Calculated properties

Task: estimate the r2SCAN meta-GGA result for cubic NbNi4Pt (F-43m).
Answer: ω_p 3.23 eV, √⟨v_F²⟩ 3.10 ×10⁵ m/s, bulk resistivity × electron mean free path 15.2 ×10⁻¹⁶ Ω m² and degree of transport spin polarisation -25 %

Q: What does r2SCAN meta-GGA give for orthorhombic Sc2Ni3Al5 (Cmc2_1)?
A: The ω_p is 3.58 eV, the √⟨v_F²⟩ is 4.12 ×10⁵ m/s, the bulk resistivity × electron mean free path is 16.4 ×10⁻¹⁶ Ω m², the smallest principal plasma frequency is 1.90 eV, the maximum plasma frequency is 5.02 eV and the best-axis ρλ is 8.49 ×10⁻¹⁶ Ω m².

Task: estimate the r2SCAN meta-GGA result for B2 TiCo.
Answer: ω_p 4.71 eV, √⟨v_F²⟩ 4.44 ×10⁵ m/s, bulk resistivity × electron mean free path 10.1 ×10⁻¹⁶ Ω m² and degree of transport spin polarisation 59 %

Q: What does r2SCAN meta-GGA give for rhombohedral YMg2CuAu4 (R-3m)?
A: The ω_p is 5.49 eV, the √⟨v_F²⟩ is 7.59 ×10⁵ m/s, the bulk resistivity × electron mean free path is 13.1 ×10⁻¹⁶ Ω m², the smallest principal plasma frequency is 4.52 eV, the maximum plasma frequency is 5.92 eV and the best-axis ρλ is 11.5 ×10⁻¹⁶ Ω m².

Q: What does r2SCAN meta-GGA give for orthorhombic NbVMo6 (Amm2)?
A: The ω_p is 6.94 eV, the √⟨v_F²⟩ is 7.80 ×10⁵ m/s, the bulk resistivity × electron mean free path is 8.43 ×10⁻¹⁶ Ω m², the smallest principal plasma frequency is 6.73 eV, the maximum plasma frequency is 7.19 eV and the best-axis ρλ is 8.09 ×10⁻¹⁶ Ω m².

Task: estimate the r2SCAN meta-GGA result for hexagonal La3FeAl3Ge2 (P-62m).
Answer: ω_p 0.64 eV, √⟨v_F²⟩ 1.46 ×10⁵ m/s, bulk resistivity × electron mean free path 205 ×10⁻¹⁶ Ω m², smallest principal plasma frequency 0.55 eV, maximum plasma frequency 0.79 eV and best-axis ρλ 135 ×10⁻¹⁶ Ω m²

Task: estimate the r2SCAN meta-GGA result for orthorhombic Fe5Zn3 (Pmm2).
Answer: ω_p 5.46 eV, √⟨v_F²⟩ 5.89 ×10⁵ m/s, bulk resistivity × electron mean free path 12.9 ×10⁻¹⁶ Ω m², smallest principal plasma frequency 5.38 eV, maximum plasma frequency 5.52 eV and best-axis ρλ 12.3 ×10⁻¹⁶ Ω m²

Task: estimate the r2SCAN meta-GGA result for trigonal ordered Hf0.5Zr1.5CS (P3m1).
Answer: ω_p 3.25 eV, √⟨v_F²⟩ 6.12 ×10⁵ m/s, bulk resistivity × electron mean free path 30.6 ×10⁻¹⁶ Ω m², smallest principal plasma frequency 2.46 eV, maximum plasma frequency 3.58 eV and best-axis ρλ 25.6 ×10⁻¹⁶ Ω m²

Q: What does r2SCAN meta-GGA give for cubic SrAg3Rh4O12 (Im-3)?
A: The ω_p is 1.11 eV, the √⟨v_F²⟩ is 1.25 ×10⁵ m/s, the bulk resistivity × electron mean free path is 52.5 ×10⁻¹⁶ Ω m² and the degree of transport spin polarisation is -59 %.

Task: estimate the r2SCAN meta-GGA result for tetragonal Mg2Ni2RhZn5 (P4/mbm).
Answer: ω_p 4.39 eV, √⟨v_F²⟩ 5.45 ×10⁵ m/s, bulk resistivity × electron mean free path 14.6 ×10⁻¹⁶ Ω m², smallest principal plasma frequency 3.81 eV, maximum plasma frequency 5.37 eV and best-axis ρλ 10.7 ×10⁻¹⁶ Ω m²

Q: What does r2SCAN meta-GGA give for Ca2Pt4AgGa3 (P-4m2)?
A: The ω_p is 4.31 eV, the √⟨v_F²⟩ is 6.28 ×10⁵ m/s, the bulk resistivity × electron mean free path is 17.3 ×10⁻¹⁶ Ω m², the smallest principal plasma frequency is 4.13 eV, the maximum plasma frequency is 4.66 eV and the best-axis ρλ is 15.9 ×10⁻¹⁶ Ω m².

Q: What does r2SCAN meta-GGA give for cubic MgRuRhSb (F-43m)?
A: The ω_p is 3.48 eV, the √⟨v_F²⟩ is 4.09 ×10⁵ m/s and the bulk resistivity × electron mean free path is 21.9 ×10⁻¹⁶ Ω m².

Task: estimate the r2SCAN meta-GGA result for tetragonal TiW2B2 (P4/mbm).
Answer: ω_p 3.61 eV, √⟨v_F²⟩ 5.53 ×10⁵ m/s, bulk resistivity × electron mean free path 21.6 ×10⁻¹⁶ Ω m², smallest principal plasma frequency 3.40 eV, maximum plasma frequency 3.99 eV and best-axis ρλ 18.6 ×10⁻¹⁶ Ω m²

Q: What does r2SCAN meta-GGA give for monoclinic Nb3CS3 (P2_1/m)?
A: The ω_p is 2.72 eV, the √⟨v_F²⟩ is 3.90 ×10⁵ m/s, the bulk resistivity × electron mean free path is 29.6 ×10⁻¹⁶ Ω m², the smallest principal plasma frequency is 1.05 eV, the maximum plasma frequency is 4.44 eV and the best-axis ρλ is 12.2 ×10⁻¹⁶ Ω m².

Q: What does r2SCAN+rVV10 give for rhombohedral La5Y3Se8 (R-3m)?
A: The ω_p is 5.02 eV, the √⟨v_F²⟩ is 6.70 ×10⁵ m/s, the bulk resistivity × electron mean free path is 14.1 ×10⁻¹⁶ Ω m², the smallest principal plasma frequency is 4.96 eV, the maximum plasma frequency is 5.13 eV and the best-axis ρλ is 13.3 ×10⁻¹⁶ Ω m².

Q: What does r2SCAN meta-GGA give for Ba4YCu3O9 (Pm-3n)?
A: The ω_p is 2.84 eV, the √⟨v_F²⟩ is 7.08 ×10⁵ m/s and the bulk resistivity × electron mean free path is 43.3 ×10⁻¹⁶ Ω m².

Task: estimate the r2SCAN+rVV10 result for orthorhombic Sr2Pd3Sb3 (Immm).
Answer: ω_p 3.30 eV, √⟨v_F²⟩ 5.80 ×10⁵ m/s, bulk resistivity × electron mean free path 29.1 ×10⁻¹⁶ Ω m², smallest principal plasma frequency 2.78 eV, maximum plasma frequency 3.62 eV and best-axis ρλ 24.1 ×10⁻¹⁶ Ω m²

Q: What does r2SCAN+rVV10 give for orthorhombic Ba4InN (Cmcm)?
A: The ω_p is 1.73 eV, the √⟨v_F²⟩ is 2.69 ×10⁵ m/s, the bulk resistivity × electron mean free path is 47.0 ×10⁻¹⁶ Ω m², the smallest principal plasma frequency is 1.18 eV, the maximum plasma frequency is 1.97 eV and the best-axis ρλ is 38.1 ×10⁻¹⁶ Ω m².

Task: estimate the r2SCAN meta-GGA result for orthorhombic V2Mo3Cr (Cmmm).
Answer: ω_p 6.87 eV, √⟨v_F²⟩ 6.96 ×10⁵ m/s, bulk resistivity × electron mean free path 7.67 ×10⁻¹⁶ Ω m², smallest principal plasma frequency 6.67 eV, maximum plasma frequency 7.18 eV and best-axis ρλ 7.18 ×10⁻¹⁶ Ω m²

Task: estimate the r2SCAN meta-GGA result for Ca3Sn13 (Amm2).
Answer: ω_p 4.10 eV, √⟨v_F²⟩ 6.57 ×10⁵ m/s, bulk resistivity × electron mean free path 21.2 ×10⁻¹⁶ Ω m², smallest principal plasma frequency 3.46 eV, maximum plasma frequency 4.95 eV and best-axis ρλ 15.8 ×10⁻¹⁶ Ω m²

Task: estimate the r2SCAN+rVV10 result for monoclinic Y5ZrSb6 (C2/m).
Answer: ω_p 2.98 eV, √⟨v_F²⟩ 6.59 ×10⁵ m/s, bulk resistivity × electron mean free path 37.2 ×10⁻¹⁶ Ω m², smallest principal plasma frequency 2.90 eV, maximum plasma frequency 3.08 eV and best-axis ρλ 34.5 ×10⁻¹⁶ Ω m²

Q: What does r2SCAN meta-GGA give for hexagonal Sc4InC2S (P-6m2)?
A: The ω_p is 3.12 eV, the √⟨v_F²⟩ is 5.88 ×10⁵ m/s, the bulk resistivity × electron mean free path is 42.1 ×10⁻¹⁶ Ω m², the smallest principal plasma frequency is 0.17 eV, the maximum plasma frequency is 3.82 eV and the best-axis ρλ is 28.1 ×10⁻¹⁶ Ω m².

Q: What does r2SCAN meta-GGA give for tetragonal SrMg8Rh4 (I4/mmm)?
A: The ω_p is 4.36 eV, the √⟨v_F²⟩ is 5.55 ×10⁵ m/s, the bulk resistivity × electron mean free path is 15.6 ×10⁻¹⁶ Ω m², the smallest principal plasma frequency is 3.42 eV, the maximum plasma frequency is 4.76 eV and the best-axis ρλ is 13.3 ×10⁻¹⁶ Ω m².

Task: estimate the r2SCAN meta-GGA result for Ti3Mo3Ga2 (Pmm2).
Answer: ω_p 2.61 eV, √⟨v_F²⟩ 1.85 ×10⁵ m/s, bulk resistivity × electron mean free path 15.2 ×10⁻¹⁶ Ω m², smallest principal plasma frequency 2.27 eV, maximum plasma frequency 2.78 eV and best-axis ρλ 13.3 ×10⁻¹⁶ Ω m²